First-principles data

Task: estimate the r²SCAN result for orthorhombic thallium barium yttrium oxide (TlBa2YO5) [#36].
Answer: distance between the nearest thallium and oxygen atoms 2.12 Å, distance between the nearest yttrium and oxygen atoms 2.22 Å and distance between the nearest barium and oxygen atoms 2.59 Å

Task: estimate the r2SCAN+U result for tetragonal manganese hafnium tantalum oxide (MnHfTaO6) [#102].
Answer: m* of holes parallel to the (001) plane 3.7 m0 and hole effective mass along [001] 9.7 m0